La₂SrO₄ (#227) was studied in Boltzmann equation in r2SCAN, where its relative coherence contribution to the lattice thermal conductivity at 600 K (BTE, r2SCAN) equals 10.90 %, its highest-to-lowest directional ratio of lattice thermal conductivity κ_l at 600 K obtained by solving the BTE with r2SCAN force constants equals 1.00, its lattice thermal conductivity along the least conductive direction at 600 K (BTE, r2SCAN) equals 3.86 W m⁻¹ K⁻¹, its mean relative phonon linewidth at 600 K (BTE, r2SCAN) equals 5.95 % and its κ_l,avg at T = 600 K (r²SCAN) equals 3.86 W m⁻¹ K⁻¹.